Simulation summary

HSE06 gives Fe replacing Co in Cu2CoSiO5 (C2/m) (1 in 4) (remark: doubtful) a largest spin moment on one atom of 3.669 μB.
rev-vdW-DF2 predicts that NbW3S5Te3 (P3m1) (+3% biaxial strain in the (0001) plane, other dimensions held) has a density of states within about 0.4 eV of the Fermi level of 0.273 states/eV per atom, an energy relative to the unstrained cell of 22.40 meV/atom and a mean in-plane stress, positive in tension of 5.733 GPa.
r2SCAN gives MoSb2 (C2/m) a states at the Fermi level per eV per atom of its element (Mo 4d) of 0.62, a states at the Fermi level per eV per atom of its element (Sb 5s) of 0.025 and a states at the Fermi level per eV per atom of its element (Sb 5p) of 0.13.
optB88-vdW gives GeSSe (Cc) a volume of 25.8 Å³ per atom.
HSE06 with spin–orbit coupling predicts that hole transport in BaGa2O3S (Imm2) (remark: The holes are so heavy that they may hop rather than move in bands, which the calculation assumes) has a Seebeck coefficient at 600 K (doping 1e+18 per cm³) of 771 μV/K, a Seebeck coefficient at 600 K (doping 1e+19 per cm³) of 572 μV/K, a Seebeck coefficient at 600 K (doping 1e+20 per cm³) of 373 μV/K and a Seebeck coefficient at 600 K (doping 1e+21 per cm³) of 169 μV/K.
LAK predicts that MoSi2-type OsAl2 has a volume of 13.9 Å³ per atom.
HSE06 gives BaMnTeO6 (P312) a sizes of the largest moments within atomic spheres (Mn) of 2.65 μB.
r2SCAN+rVV10 with HSE06 band edges gives Sb(0001) in contact with AlF3(01−12) an electron barrier of 1.87 eV.
r2SCAN+rVV10 shifted to the HSE06 gap gives Rb3ZrS3 (C2/m) a refractive index at 589 nm (at 16° from a) of 1.70, a refractive index at 589 nm (along b) of 2.04 and a refractive index at 589 nm (at 28° from c) of 2.43.
r2SCAN+rVV10 gives ZnSnSbAs (I2_12_12_1) (at 300 K) a median free path (heat carriers) of 180 nm, a median speed (heat carriers) of 2.1 km/s and a median lifetime (heat carriers) of 88 ps.
r2SCAN+rVV10 gives C5H6S4 (C2/c) a shear modulus of 4.5 GPa, a Young's modulus of 11.8 GPa, a Poisson ratio of 0.32, a density of 1.67 g/cm³, a hydrostatic bulk modulus of 10.7 GPa and a universal anisotropy index of 4.0.
LDA gives SnPtSSe3 (Cm) (remark: doubtful: it includes the strain energy of another functional's geometry) an energy of formation of -0.42 eV per atom.
r2SCAN with HSE06 band edges predicts that a H interstitial defect in ordered Mg0.75Zn0.25O (P4/mmm) (in the growth that favours it most) (remark: further charges may be stable) has a formation energy with Fermi level in mid gap of 2.11 eV.
HISS predicts that Mg2Pb3 (R-3m) has a lowest optical phonon at the zone centre (negative if imaginary) of 18.78 cm⁻¹.
r2SCAN predicts that Y2RuIrGa (Imm2) has a colour CIELAB (L*) of 74, a colour CIELAB (a*) of 4, a colour CIELAB (b*) of -1 and a colour CIELAB (C*) of 4.
r2SCAN gives VNi2Pt8 (C2/m) a sizes of spin moments (with spin-orbit coupling, V) of 1.24 μB, a sizes of spin moments (with spin-orbit coupling, Ni) of 0.90 μB, a sizes of spin moments (with spin-orbit coupling, Pt) of 0.18 μB and a net spin moment (with spin-orbit coupling) of 1.67 μB per formula unit.
r2SCAN+rVV10 predicts that ZnTe(100) on a SrS(100) substrate has a work of separation of 0.69 J/m², a shortest distance across of 2.37 Å and an interface dipole of 1.62 eV.
r2SCAN gives Fe3Co (Cmmm) an elastic constant (C11) of 279 GPa, an elastic constant (C12) of 146 GPa, an elastic constant (C13) of 151 GPa, an elastic constant (C22) of 288 GPa, an elastic constant (C23) of 156 GPa and an elastic constant (C33) of 287 GPa.
OFR2 gives RuNiCuAl2 (I4mm) (remark: doubtful: it includes the strain energy of another functional's geometry) an energy of formation of -0.48 eV per atom.
r2SCAN with spin–orbit coupling predicts that HfV2F8 (C2/m) has an orbital moments (spins along b, V) of -0.028 μB.
r2SCAN gives Rb3Li2HgF9 (P-3m1) an energy above hull of 23 meV/atom, a cohesive energy of 3.33 eV/atom, a density of 4.67 g/cm³ and a formation energy with spin-orbit coupling of -2.420 eV/atom.
r2SCAN predicts that Na3Sc(BO3)2 (P2_1/c) (at 300 K) has a lattice thermal conductivity within one 100 nm grain (a) of 1.8 W/(m K) and a lattice thermal conductivity within one 100 nm grain (b) of 1.8 W/(m K).
r2SCAN with spin–orbit coupling gives n-type conduction in cinnabar-type mercuric selenide (remark: The undoped crystal's own electrons and holes change the coefficient by 10 μV/K or more up to 10¹⁸ per cm³ at 900 K, and the second set's often at heavier doping and lower temperature too. Those values hang on the gap, and on giving electrons and holes the same relaxation time. r2SCAN usually makes a gap too narrow. HSE06 gives these bands a gap of 1.40 eV) a highest power factor over relaxation time (300 K) of 6.0 ×10¹⁰ W/(m K² s) and a highest power factor over relaxation time (600 K) of 20 ×10¹⁰ W/(m K² s).
r2SCAN predicts that GaSc4N5 (Imm2) has a volume of 13.8 Å³ per atom.
HSE06 gives a P-on-Al antisite defect in ordered In0.75Al0.25P (P-43m) a transition level above valence band (+2/+1) of 1.19 eV, a transition level below conduction band (+2/+1) of 0.81 eV, a transition level above valence band (+1/0) of 1.24 eV and a transition level below conduction band (+1/0) of 0.77 eV.
r2SCAN gives CoTi4S8 (C2/m) an elastic constant (C11) of 98.6 GPa, an elastic constant (C12) of 27.4 GPa, an elastic constant (C13) of 25.0 GPa, an elastic constant (C22) of 160 GPa, an elastic constant (C23) of 31.4 GPa and an elastic constant (C33) of 162 GPa.
r2SCAN gives scandium monogermanide (ScGe) (Cmcm) a mean Bader charge (Sc) of 1.48 e and a mean Bader charge (Ge) of -1.48 e.
r2SCAN gives PdAg7 (Fm-3m) a resistivity at 300 K of 2.2 μΩ cm.
Measurements on Si (Fd-3m) find a zone-centre LO phonon of 15.5 THz (degenerate LO and TO at zone centre). r2SCAN predicts that silicon (Si) (I-43m) has a highest polar longitudinal frequency of 517 cm-1.
r2SCAN predicts that Pb2HgO2BrCl (Cm) has an energy above hull of 2 meV/atom, a cohesive energy of 3.16 eV/atom, a density of 7.83 g/cm³ and a formation energy with spin-orbit coupling of -1.017 eV/atom.
r2SCAN+rVV10 predicts that NbAs2(001) on a Ca3BiN(110) substrate, lattice match 2 has a shortest distance across of 2.81 Å and an interface dipole of 3.03 eV.
r2SCAN+rVV10 predicts that Sm2InTe (Cmcm) has a volume of 30.0 Å³ per atom.